Calculated properties

Q: What does r²SCAN give for monoclinic NaAgBr3 [P21/c, no. 14]?
A: The unit cell volume is 551.8 Å³ and the number of atoms in the cell is 20.

Task: estimate the r²SCAN result for hexagonal UReB4 [P-6, no. 174].
Answer: unit cell volume (24 atoms) 248.9 Å³

Task: estimate the GGA-PBEsol result for hexagonal Hf2N2S [P63/mmc, no. 194].
Answer: unit cell volume 138.4 Å³, number of atoms in the cell 10 and volume per atom 13.84 Å³

Q: What does r²SCAN give for hexagonal LaRhAs [P63/mmc, no. 194]?
A: The unit cell volume is 132.2 Å³ and the number of formula units Z is 2.

Task: estimate the r²SCAN result for monoclinic Na2LiNbF6 [P21/c, no. 14].
Answer: conventional cell volume 241.2 Å³, number of atoms in the cell 20 and volume per atom 12.06 Å³

Task: estimate the r²SCAN result for rhombohedral LaNiCuZn [R3m, no. 160].
Answer: unit cell volume (hexagonal axes, 12 atoms) 223.6 Å³ and volume per atom 18.63 Å³

Task: estimate the r²SCAN result for orthorhombic Ba8InGa2 [Imm2, no. 44].
Answer: cell volume V 975.9 Å³ and number of atoms in the cell 22

Task: estimate the r²SCAN+rVV10 result for orthorhombic Lu3Pd2Ga9 [Immm, no. 71].
Answer: unit cell volume 479.6 Å³ and number of formula units Z 2

Task: estimate the r²SCAN+rVV10 result for rhombohedral Cs3Tb2Br9 [R-3c, no. 167].
Answer: conventional cell volume (hexagonal axes) 3037 Å³ and number of formula units Z 6

Task: estimate the r²SCAN result for elpasolite Cs2NaBiCl6.
Answer: unit-cell volume 1282 Å³ and number of formula units Z 4

Q: What does PET-OMAD-S (machine-learned potential) give for triclinic BaPd2Sn2 [P-1, no. 2]?
A: The unit cell volume is 122.6 Å³ and the number of atoms in the cell is 5.

Q: What does r²SCAN+rVV10 give for Rh2I5Br [Cm]?
A: The unit cell volume (16 atoms) is 505.5 Å³ and the volume per atom is 31.59 Å³.

Task: estimate the r²SCAN result for tetragonal Ba2HfS2Se2 [I4/mmm, no. 139].
Answer: unit cell volume (Z = 2) 403.1 Å³

Q: What does GGA-PBEsol give for orthorhombic Zr5Nb [Pmm2, no. 25]?
A: The unit cell volume (Z = 1) is 128.5 Å³ and the volume per atom is 21.42 Å³.

Q: What does GGA-PBEsol give for tetragonal BaCaGa [P4/nmm, no. 129]?
A: The unit cell volume (Z = 2) is 209.2 Å³ and the volume per atom is 34.87 Å³.

Q: What does PBE+D3(BJ) give for trigonal TaHf2S4Se2 [P-3m1, no. 164]?
A: The unit cell volume is 192.4 Å³ and the number of formula units Z is 1.

Q: What does GGA-PBEsol give for Ag3Cu3Sn2 [Pmm2]?
A: The volume of the conventional unit cell is 129.0 Å³ and the number of atoms in the cell is 8.

Task: estimate the r²SCAN result for rhombohedral Sn4S7O [R3, no. 146].
Answer: volume of the unit cell (hexagonal axes) 710.5 Å³ and number of atoms in the cell 36

Q: What does r²SCAN give for monoclinic BeZnTeS [Pm, no. 6]?
A: The volume of the conventional unit cell (8 atoms) is 167.7 Å³.

Q: What does r²SCAN give for Nb5Ge [P-62m]?
A: The conventional cell volume is 106.7 Å³ and the number of atoms in the cell is 6.

Q: What does MACE-MPA-0 (machine-learned potential) give for tetragonal Ru2IrNi [I4/mmm, no. 139]?
A: The cell volume V is 107.4 Å³ and the number of formula units Z is 2.

Task: estimate the GGA-PBEsol result for tetragonal NaLaAu4O8 [I-4, no. 82].
Answer: volume of the unit cell (28 atoms) 374.8 Å³

Q: What does r²SCAN give for tetragonal Ta4FePt [P4/mcc, no. 124]?
A: The volume of the unit cell (12 atoms) is 198.2 Å³ and the volume per atom is 16.52 Å³.

Task: estimate the r²SCAN result for Ba4Ge [I4/m].
Answer: unit cell volume (Z = 2) 514.3 Å³ and volume per atom 51.43 Å³

Task: estimate the Stillinger-Weber (force field) result for tetragonal HgZnTe2 [P-4m2, no. 115].
Answer: conventional cell volume 123.7 Å³, number of formula units Z 1 and volume per atom 30.92 Å³

Q: What does r²SCAN give for Ta5Sb4 [I4/m]?
A: The cell volume (Z = 2) is 379.1 Å³.

Q: What does HSE give for Mg2Hf2Zr [I4/mmm]?
A: The volume of the unit cell is 226.2 Å³, the number of atoms in the cell is 10 and the volume per atom is 22.62 Å³.

Task: estimate the r²SCAN result for PdCuZn2 [Fm-3m].
Answer: unit cell volume (Z = 4) 212.8 Å³ and volume per atom 13.30 Å³

Q: What does r²SCAN+rVV10 give for orthorhombic CdZn2S3 [Cmc21, no. 36]?
A: The unit cell volume (Z = 4) is 506.8 Å³.

Q: What does SevenNet-0 (machine-learned potential) give for trigonal BaSi2 [P-3m1, no. 164] (remark: doubtful: it relaxed to a cell whose proportions differ from the given one's by over 8%)?
A: The cell volume is 76.87 Å³ and the number of formula units Z is 1.

Q: What does GGA-PBE give for tetragonal AlGaAs2 [P-4m2, no. 115]?
A: The unit cell volume is 286.0 Å³, the number of formula units Z is 3 and the volume per atom is 23.84 Å³.

Task: estimate the PET-OMAD-S (machine-learned potential) result for La2Au [Pnma].
Answer: conventional cell volume (Z = 4) 345.9 Å³